B3LYP gives Sr₂LaTaO₆ (R3̄) a computed bandgap of 5.51 eV.
SevenNet-0 (machine-learned potential) gives Hf₂CoSi₂ (C2/m) a ΔH_f of -0.87 eV atom⁻¹.
r2SCAN+U gives FeSb₃(PO₄)₆ (R3) a d ln M/d ln V of 0.01 and a bulk modulus under hydrostatic loading of 67.7 GPa.
r2SCAN+rVV10 gives Ag₃SbTe₃ (R3̄) a modulus of elasticity in shear of 18 GPa and a Young modulus of 47 GPa.